Compound & Space group & Functional & Result \\
\hline
CdZnTe2 & R3m & HISS & cell volume (hexagonal axes) 757.5 Å³; number of formula units Z 6; volume per atom 31.56 Å³ \\
Ba₃GeS₅ & Pnma, no. 62 & r2SCAN-L & cell volume (Z = 4) 999.0 Å³ \\
ZrIn₃ & I4/mmm, no. 139 & r2SCAN & unit cell volume (8 atoms) 179.3 Å³ \\
LuAuTe₂ & C2/m, no. 12 & r2SCAN+rVV10 & unit cell volume (Z = 2) 274.2 Å³; volume per atom 34.28 Å³ \\